First-principles data

With r2SCAN, we obtain for GaZnPd2La (I-4m2, tetragonal) an electrons per atom (filled shells, La 5d) of 2.0, a band centre from the Fermi level (filled shells, La 5d) of -2.41 eV, an electrons per atom (filled shells, La 4f) of 0.2, a band centre from the Fermi level (filled shells, La 4f) of -1.86 eV, an electrons per atom (filled shells, Pd 4d) of 9.3 and a band centre from the Fermi level (filled shells, Pd 4d) of -3.40 eV.
With r²SCAN+rVV10, we obtain for Y4S3 (R-3m, rhombohedral) an electrons per atom (filled shells, Y 4d) of 2.2, an electrons per atom (filled shells, S 3p) of 4.6 and a band centre from the Fermi level (filled shells, S 3p) of -5.49 eV.
Calculations on Ag2Fr3F9 (P-3m1, trigonal) with r2SCAN yield an electrons per atom (filled shells, Ag 4d) of 9.0, a band centre from the valence band top (filled shells, Ag 4d) of -3.28 eV, an electrons per atom (filled shells, F 2p) of 5.6 and a band centre from the valence band top (filled shells, F 2p) of -1.95 eV.
Calculations on La6PdAg2 (Amm2) with r2SCAN yield an electrons per atom (filled shells, La 5d) of 2.3, a band centre from the Fermi level (filled shells, La 5d) of -1.22 eV, an electrons per atom (filled shells, La 4f) of 0.1, a band centre from the Fermi level (filled shells, La 4f) of -1.21 eV, an electrons per atom (filled shells, Pd 4d) of 9.1 and a band centre from the Fermi level (filled shells, Pd 4d) of -3.71 eV.
With r2SCAN, we obtain for Mg4CaS5 (C2/m, monoclinic) an electrons per atom (filled shells, S 3p) of 5.5 and a band centre from the valence band top (filled shells, S 3p) of -1.90 eV.
With r2SCAN, we obtain for ReHo2C2 (Pnma, orthorhombic) an electrons per atom (filled shells, Ho 5d) of 2.0, an electrons per atom (filled shells, Re 5d) of 5.7, a band centre from the Fermi level (filled shells, Re 5d) of -3.29 eV, an electrons per atom (filled shells, C 2p) of 3.3 and a band centre from the Fermi level (filled shells, C 2p) of -3.45 eV.
Calculations on MnCu3Te2S2 (Cmm2, orthorhombic) with r2SCAN yield an electrons per atom (filled shells, Cu 3d) of 9.7, a band centre from the Fermi level (filled shells, Cu 3d) of -2.61 eV, an electrons per atom (filled shells, Mn 3d) of 5.6, a band centre from the Fermi level (filled shells, Mn 3d) of -2.79 eV, an electrons per atom (filled shells, Te 5s) of 1.9 and a band centre from the Fermi level (filled shells, Te 5s) of -11.34 eV.
With r2SCAN, we obtain for RbSr2F6 (Fmmm) an electrons per atom (filled shells, Rb 4p) of 6.0, a band centre from the Fermi level (filled shells, Rb 4p) of -6.73 eV, an electrons per atom (filled shells, F 2p) of 5.7 and a band centre from the Fermi level (filled shells, F 2p) of -1.21 eV.
Calculations on CoPt12Ga3 (P4/mmm) with r2SCAN yield an electrons per atom (filled shells, Co 3d) of 7.5, a band centre from the Fermi level (filled shells, Co 3d) of -3.02 eV, an electrons per atom (filled shells, Pt 5d) of 8.9, a band centre from the Fermi level (filled shells, Pt 5d) of -3.51 eV, an electrons per atom (filled shells, Ga 4s) of 1.3 and a band centre from the Fermi level (filled shells, Ga 4s) of -6.86 eV.
With r2SCAN, we obtain for Au2IrRhLa4 (P2/m, monoclinic) an electrons per atom (filled shells, Ir 5d) of 8.1, a band centre from the Fermi level (filled shells, Ir 5d) of -2.54 eV, an electrons per atom (filled shells, Au 5d) of 9.6 and a band centre from the Fermi level (filled shells, Au 5d) of -4.94 eV.
Calculations on AuLaSi (P-6m2, hexagonal) with r2SCAN yield an electrons per atom (filled shells, Si 3p) of 3.2 and a band centre from the Fermi level (filled shells, Si 3p) of -2.41 eV.
Calculations on TiRbBr3 (P-1, triclinic) with r²SCAN+U+rVV10 yield an electrons per atom (filled shells, Rb 4p) of 6.0, a band centre from the valence band top (filled shells, Rb 4p) of -11.50 eV, an electrons per atom (filled shells, Ti 3d) of 2.7, a band centre from the valence band top (filled shells, Ti 3d) of -1.30 eV, an electrons per atom (filled shells, Br 4p) of 5.6 and a band centre from the valence band top (filled shells, Br 4p) of -3.58 eV.
With r2SCAN, we obtain for TaV2Pd8 (C2/m) an electrons per atom (filled shells, Ta 5d) of 3.7, a band centre from the Fermi level (filled shells, Ta 5d) of -3.26 eV, an electrons per atom (filled shells, V 3d) of 3.7, a band centre from the Fermi level (filled shells, V 3d) of -1.75 eV, an electrons per atom (filled shells, Pd 4d) of 9.2 and a band centre from the Fermi level (filled shells, Pd 4d) of -3.33 eV.
With r2SCAN, we obtain for Al2GaCu (Cmcm, orthorhombic) an electrons per atom (filled shells, Cu 3d) of 9.7, a band centre from the Fermi level (filled shells, Cu 3d) of -4.32 eV, an electrons per atom (filled shells, Ga 4s) of 1.3, a band centre from the Fermi level (filled shells, Ga 4s) of -5.57 eV, an electrons per atom (filled shells, Ga 4p) of 1.9 and a band centre from the Fermi level (filled shells, Ga 4p) of -4.29 eV.
With r2SCAN, we obtain for AlY4Ge3 (Pmm2, orthorhombic) an electrons per atom (filled shells, Y 4d) of 2.1, a band centre from the Fermi level (filled shells, Y 4d) of -1.88 eV, an electrons per atom (filled shells, Al 3p) of 2.3, a band centre from the Fermi level (filled shells, Al 3p) of -2.15 eV, an electrons per atom (filled shells, Ge 4s) of 1.3 and a band centre from the Fermi level (filled shells, Ge 4s) of -8.79 eV.
Calculations on TiLaSiO5 (C2/c, monoclinic) with r²SCAN+U yield an electrons per atom (filled shells, Si 3p) of 0.8, a band centre from the valence band top (filled shells, Si 3p) of -6.49 eV, an electrons per atom (filled shells, O 2p) of 5.0 and a band centre from the valence band top (filled shells, O 2p) of -4.72 eV.